DFT results

Q: What does DFT-r2SCAN give for Zr4PtIn2Ga [I4/mmm]?
A: The cell volume V is 645.7 Å³ and the number of atoms in the cell is 32.

Q: What does DFT-r2SCAN give for Sc<sub>3</sub>InO [Pm-3m]?
A: The volume of the unit cell (5 atoms) is 87.15 Å³.

Q: What does DFT-r2SCAN give for KPt<sub>2</sub>S<sub>3</sub> [R-3m]?
A: The unit cell volume (hexagonal axes) is 835.6 Å³, the number of atoms in the cell is 36 and the volume per atom is 23.21 Å³.

Task: estimate the r2SCAN+rVV10 result for TiSCl [Pmmn].
Answer: unit cell volume 119.2 Å³, number of atoms in the cell 6 and volume per atom 19.86 Å³